Calculated properties

[r²SCAN+rVV10] orthorhombic C4H4CuN4O6 in Pmna: vibrational free energy (50 K) = 162 meV/atom, vibrational free energy (100 K) = 160 meV/atom, vibrational free energy (200 K) = 152 meV/atom, vibrational free energy (298 K) = 139 meV/atom, vibrational free energy (600 K) = 77 meV/atom, vibrational free energy (1000 K) = -48 meV/atom
[r2SCAN meta-GGA] hexagonal ZrO in P-62m: vibrational free energy (50 K) = 62 meV/atom, vibrational free energy (100 K) = 61 meV/atom, vibrational free energy (200 K) = 53 meV/atom, vibrational free energy (298 K) = 38 meV/atom, vibrational free energy (600 K) = -46 meV/atom, vibrational free energy (1000 K) = -214 meV/atom
[r2SCAN meta-GGA] AlN in Fm-3m: vibrational free energy (50 K) = 93 meV/atom, vibrational free energy (100 K) = 93 meV/atom, vibrational free energy (200 K) = 90 meV/atom, vibrational free energy (298 K) = 83 meV/atom, vibrational free energy (600 K) = 29 meV/atom, vibrational free energy (1000 K) = -95 meV/atom
[r²SCAN+rVV10] hexagonal ordered W0.5Mo0.5Te2 in P-6m2: vibrational free energy (50 K) = 28 meV/atom, vibrational free energy (100 K) = 23 meV/atom, vibrational free energy (200 K) = 2 meV/atom, vibrational free energy (298 K) = -30 meV/atom, vibrational free energy (600 K) = -172 meV/atom, vibrational free energy (1000 K) = -421 meV/atom
[r2SCAN meta-GGA] monoclinic Ca2LaNbO6 in Pc: vibrational free energy (50 K) = 58 meV/atom, vibrational free energy (100 K) = 56 meV/atom, vibrational free energy (200 K) = 46 meV/atom, vibrational free energy (298 K) = 27 meV/atom, vibrational free energy (600 K) = -68 meV/atom, vibrational free energy (1000 K) = -250 meV/atom
[r2SCAN meta-GGA] monoclinic Ag2MnS3 in Cc: vibrational free energy (50 K) = 29 meV/atom, vibrational free energy (100 K) = 22 meV/atom, vibrational free energy (200 K) = -3 meV/atom, vibrational free energy (298 K) = -39 meV/atom, vibrational free energy (600 K) = -191 meV/atom, vibrational free energy (1000 K) = -453 meV/atom
[r²SCAN+rVV10] rock-salt YSb in Fm-3m: vibrational free energy (50 K) = 23 meV/atom, vibrational free energy (100 K) = 18 meV/atom, vibrational free energy (200 K) = -6 meV/atom, vibrational free energy (298 K) = -41 meV/atom, vibrational free energy (600 K) = -193 meV/atom, vibrational free energy (1000 K) = -455 meV/atom
[r²SCAN+rVV10] monoclinic ZrTeS2 in P21/m: vibrational free energy (50 K) = 36 meV/atom, vibrational free energy (100 K) = 32 meV/atom, vibrational free energy (200 K) = 15 meV/atom, vibrational free energy (298 K) = -12 meV/atom, vibrational free energy (600 K) = -137 meV/atom, vibrational free energy (1000 K) = -363 meV/atom